La4NiO8 [Cmmm, no. 65] | r²SCAN+U + spin-orbit coupling (remark: The undoped crystal's own electrons and holes change the coefficient by 10 μV/K or more up to 10¹⁹ per cm³ at 900 K, and the second set's often at heavier doping and lower temperature too. Those values hang on the gap, and on giving electrons and holes the same relaxation time. HSE06 gives these bands a gap of 2.18 eV) | 600 K conductivity-to-relaxation-time ratio (undoped): 0.00024 ×10¹⁸ per Ω m s | 900 K conductivity-to-relaxation-time ratio (undoped): 0.012 ×10¹⁸ per Ω m s
NaBrF2 [R-3m], -3.6% biaxial strain in the (0001) plane, other dimensions held | rSCAN | calculated energy band gap: 1.58 eV
AlAuTi [P-6m2, no. 187] | DFT-PBEsol | E_f: -0.50 eV/atom
B6BrCs3H12Se4 [P63mc, no. 186], missing Se atom (VSe), 2b site at (1/3, 2/3, 0.28), chemical potentials set by the host's decomposition phases | r²SCAN with HSE06 band edges (remark: further charges may be stable) | formation energy E_f of the defect with charge +2 for a Fermi level at the top of the valence band: 1.99 eV | formation energy E_f of the defect with charge +1 for a Fermi level at the top of the valence band: 1.33 eV | formation energy E_f of the defect with charge 0 for a Fermi level at the top of the valence band: 1.68 eV
Pt2Mo-type MoNi2 | optB86b-vdW | average DOS within approximately ±0.4 eV of the Fermi level: 0.721 states/eV per atom
BNiRh2Y [P4/mmm, no. 123] | DFT-r2SCAN | bare intraband plasma frequency ħω_p: 1.98 eV | unscreened plasma energy (minimum over polarisation directions): 1.49 eV | lowest plasmon energy: 14.07 eV | solar energy absorption of an opaque layer: 44 % | daylight transmittance of a 10 nm film: 15 % | energy width ΔE of the hyperbolic window: 0.00 eV
CrMn3O6 [Ia-3, no. 206] | r²SCAN+U | maximum local magnetic moment: 3.42 μB | μ_0M_s: 1.67 T | E(lowest non-FM order) − E(FM): 8 meV per magnetic atom
P63/mmc PtSn(10-10) on P63/mmc AgAlO2(10-10) | r²SCAN+rVV10 | shortest film–substrate distance: 2.12 Å | interface dipole: 0.336 eV
PtZn3 [I4/mmm, no. 139] | DFT-PBEsol | elastic constant C13: 112.9 GPa | elastic constant C33: 225.0 GPa | elastic constant C44: 77.89 GPa | polycrystalline Poisson's ratio ν (Hill average): 0.332
Ba2ZrTiN4 [P4mm] | DFT-r2SCAN | me* (DOS): 1.1 m₀ | conduction band effective density of states Nc at 300 K: 2.9e+19 per cm³ | ΔE to next CB: 0.59 eV | effective mass (holes): 0.69 m₀ | mh* (DOS): 3.1 m₀ | valence band effective density of states Nv at 300 K: 1.4e+20 per cm³
ZnIn2S2Se2 [P1], Ni substituting for Zn, 1 in 5 | DFT-PBEsol | net spin magnetisation per cell: 2 μB | maximum local spin moment: 1.105 μB
In6MgSr [Amm2, no. 38] | DFT-r2SCAN | Sr-4d N(EF) per eV per Sr atom: 0.54 | In-5s N(EF) per eV per In atom: 0.081 | In-5p N(EF) per eV per In atom: 0.42